Calculated properties

| Formula | Space group | Theory | Result |
|---|---|---|---|
| CoCu5 | Pm | DFT (PBEsol) | conventional cell volume 66.98 Å³; number of formula units Z 1 |
| WSiGe | P3212, #153 | DFT (PBEsol) | conventional cell volume 127.3 Å³; number of atoms in the cell 9; volume per atom 14.14 Å³ |
| EuGe2-type barium silicide | - | DFT-LDA | conventional cell volume 71.81 Å³; number of atoms in the cell 3 |
| ordered Cd0.5Hg0.5Se | R3m, #160 | rVV10 | conventional cell volume (hexagonal axes, 12 atoms) 370.3 Å³ |